T′-La2CuO4 ((100)-plane biaxial strain: -2.25%) was studied in HISS, where its lowest optical phonon frequency at Γ (imaginary shown as negative) equals 134.4 cm-1. Fe3Co2Pt4Ni3 (P2/m) was studied in PET-OMat-S (machine-learned potential), where its lowest optical phonon frequency at Γ (imaginary shown as negative) equals 74.22 cm-1. tetragonal RuCoNiAl3 (P4mm) ((110)-plane biaxial strain: -2%) was studied in HSE06, where its lowest optical phonon frequency at Γ (imaginary shown as negative) equals 136.3 cm-1. zinc blende InN ((001)-plane biaxial strain: -0.8%) was studied in vdW-DF2, where its lowest optical phonon frequency at Γ (imaginary shown as negative) equals 408.9 cm-1. Within PBEsol, rhombohedral SrClBr (R-3m) is found to have a lowest optical phonon frequency at Γ (imaginary shown as negative) of 59.34 cm-1. Within MACE-MPA-0 (machine-learned potential), tetragonal Sr4PbSe5 (I4/m) is found to have a lowest optical phonon frequency at Γ (imaginary shown as negative) of 38.04 cm-1. tetragonal PdInSn (P42/mmc) was studied in PET-MAD-S 1.6 (machine-learned potential), where its lowest optical phonon frequency at Γ (imaginary shown as negative) equals 76.19 cm-1. Within HSE06, hexagonal MgLaZn (P-62m) is found to have a lowest optical phonon frequency at Γ (imaginary shown as negative) of 73.63 cm-1. Within HSE06, trigonal AcScTeO6 (P312) (+2% strain along [0001], no Poisson relaxation) is found to have a lowest optical phonon frequency at Γ (imaginary shown as negative) of 101.5 cm-1. Within PBEsol, orthorhombic Al3NPAs (Imm2) (+0.5% strain applied along the [010] axis) is found to have a lowest optical phonon frequency at Γ (imaginary shown as negative) of 96.36 cm-1, an average lattice thermal conductivity at 300 K of 19.52 W/m·K and a mean κ_lat of the monoisotopic crystal at T = 300 K of 19.52 W/m·K. Within r2SCAN, trigonal LaYO3 (P-3m1) (+1% strain applied along the [0001] axis) is found to have a lowest optical phonon frequency at Γ (imaginary shown as negative) of 69.28 cm-1, an average lattice thermal conductivity at 300 K of 3.032 W/m·K, a lattice contribution to the thermal conductivity normal to the c axis at 300 K of 3.104 W/m·K, a c-axis lattice thermal conductivity at 300 K of 2.889 W/m·K and a mean κ_lat of the monoisotopic crystal at T = 300 K of 3.033 W/m·K. Within PET-OMAD-S (machine-learned potential), monoclinic Pb3HgTe4 (C2/m) is found to have a lowest optical phonon frequency at Γ (imaginary shown as negative) of 27.74 cm-1. Within PBEsol, orthorhombic Hf2TaNbGe2 (Immm) ([001]–[010] shear strain: +1.5%) is found to have a lowest optical phonon frequency at Γ (imaginary shown as negative) of 90.53 cm-1. Within PBEsol, Be3Hg5S6Se2 (P3m1) is found to have a lowest optical phonon frequency at Γ (imaginary shown as negative) of 10.78 cm-1. rhombohedral Sc2PbTiO6 (R3) was studied in HSE06, where its lowest optical phonon frequency at Γ (imaginary shown as negative) equals 76.94 cm-1. Within LDA+U, Zn6TiO8 (Fm-3m) is found to have a lowest optical phonon frequency at Γ (imaginary shown as negative) of 69.31 cm-1, a one-third of the trace of the high-frequency dielectric tensor of 4.926, a zero-frequency electronic refractive index (directional average) of 2.220 and a signed birefringence (n_ε − n_ω) of 0.000. Within r2SCAN, orthorhombic YZn3Ru2 (Cmmm) is found to have a lowest optical phonon frequency at Γ (imaginary shown as negative) of 31.28 cm-1. Within MACE-MPA-0 (machine-learned potential), rhombohedral Ta3Nb3Ir2 (R32) is found to have a lowest optical phonon frequency at Γ (imaginary shown as negative) of 73.44 cm-1. TiRhAg2 (I4/mmm) (at 4.5 GPa) was studied in HISS, where its lowest optical phonon frequency at Γ (imaginary shown as negative) equals -72.82 cm-1. Within HSE06, CuAl2-type In2Cu ([001]–[100] shear strain: +3%) is found to have a lowest optical phonon frequency at Γ (imaginary shown as negative) of 68.05 cm-1. Within rev-vdW-DF2, trigonal HfSn2S6 (P-3m1) is found to have a lowest optical phonon frequency at Γ (imaginary shown as negative) of 25.54 cm-1. Within WC, GaNbO4 (F-43m) is found to have a lowest optical phonon frequency at Γ (imaginary shown as negative) of -43.36 cm-1. CsNa2CuO2 (I4/mmm) was studied in PET-MAD-S 1.6+D3(BJ) (machine-learned potential), where its lowest optical phonon frequency at Γ (imaginary shown as negative) equals 44.09 cm-1. Within r²SCAN+D3(BJ), rhombohedral S (R-3) is found to have a lowest optical phonon frequency at Γ (imaginary shown as negative) of 91.31 cm-1.